DFT results

CoMgMn2 (No. 123) by PBE => cell volume V (Z = 1) 54.00 Å³
HgI3SbZn2 (No. 6) by PET-OMAD-S (machine-learned potential) => volume of the conventional unit cell (7 atoms) 256.9 Å³